{"formula": "Sr3Zn2P4", "sg": "C2/m", "xc": "HSE06 with spin–orbit coupling", "undoped Seebeck coefficient (300 K) [μV/K]": 28, "undoped Seebeck coefficient (600 K) [μV/K]": 15, "undoped Seebeck coefficient (900 K) [μV/K]": 5}
{"formula": "SnSe5", "sg": "C2/m", "xc": "r2SCAN with spin–orbit coupling", "remark": "The undoped crystal's own electrons and holes change the coefficient by 10 μV/K or more up to 10¹⁸ per cm³ at 600 K and up to 10¹⁹ at 900 K, and the second set's often at heavier doping and lower temperature too. Those values, of which some even have their sign reversed, hang on the gap, and on giving electrons and holes the same relaxation time. r2SCAN usually makes a gap too narrow. HSE06 gives these bands a gap of 0.76 eV", "undoped Seebeck coefficient (300 K) [μV/K]": -246, "undoped Seebeck coefficient (600 K) [μV/K]": -163, "undoped Seebeck coefficient (900 K) [μV/K]": -154}
{"formula": "Ir₂Ca₂Si", "sg": "No. 15", "xc": "HSE06 with spin–orbit coupling", "undoped Seebeck coefficient (third, 300 K) [μV/K]": -8, "undoped Seebeck coefficient (third, 600 K) [μV/K]": -12, "undoped Seebeck coefficient (third, 900 K) [μV/K]": -13}
{"formula": "ZnGeAs2", "sg": "P-4m2", "xc": "r2SCAN with spin–orbit coupling", "remark": "The undoped crystal's own electrons and holes change the coefficient by 10 μV/K or more up to 10²⁰ per cm³ at 300 K, up to 10²⁰ at 600 K and up to 10²⁰ at 900 K, and the second set's often at heavier doping and lower temperature too. Those values, of which some even have their sign reversed, hang on the overlap, and on giving electrons and holes the same relaxation time. r2SCAN can close a real gap", "undoped Seebeck coefficient (a, 300 K) [μV/K]": 0, "undoped Seebeck coefficient (a, 600 K) [μV/K]": -10, "undoped Seebeck coefficient (a, 900 K) [μV/K]": -18, "undoped Seebeck coefficient (c, 300 K) [μV/K]": 0, "undoped Seebeck coefficient (c, 600 K) [μV/K]": 0, "undoped Seebeck coefficient (c, 900 K) [μV/K]": 2}
{"formula": "Ag₂BaGeS₄", "sg": "No. 121", "xc": "HSE06 with spin–orbit coupling", "undoped Seebeck coefficient (a, 900 K) [μV/K]": -410, "undoped Seebeck coefficient (c, 900 K) [μV/K]": -454}
{"formula": "RhZrP", "sg": "No. 62", "xc": "HSE06 with spin–orbit coupling", "undoped Seebeck coefficient (300 K) [μV/K]": 18, "undoped Seebeck coefficient (600 K) [μV/K]": 0, "undoped Seebeck coefficient (900 K) [μV/K]": -16}
{"formula": "TlBSe₃", "sg": "No. 9", "xc": "r2SCAN with spin–orbit coupling", "remark": "The undoped crystal's own electrons and holes change the coefficient by 10 μV/K or more up to 10¹⁸ per cm³ at 900 K, and the second set's often at heavier doping and lower temperature too. Those values hang on the gap, and on giving electrons and holes the same relaxation time. r2SCAN usually makes a gap too narrow. HSE06 gives these bands a gap of 1.56 eV", "undoped Seebeck coefficient (best conducting, 600 K) [μV/K]": -799, "undoped Seebeck coefficient (best conducting, 900 K) [μV/K]": -524, "undoped Seebeck coefficient (second, 600 K) [μV/K]": -453, "undoped Seebeck coefficient (second, 900 K) [μV/K]": -316, "undoped Seebeck coefficient (third, 600 K) [μV/K]": 66, "undoped Seebeck coefficient (third, 900 K) [μV/K]": 89}
{"formula": "AuF", "sg": "P21/m", "xc": "HSE06 with spin–orbit coupling", "undoped Seebeck coefficient (third, 300 K) [μV/K]": -465, "undoped Seebeck coefficient (third, 600 K) [μV/K]": -380, "undoped Seebeck coefficient (third, 900 K) [μV/K]": -348}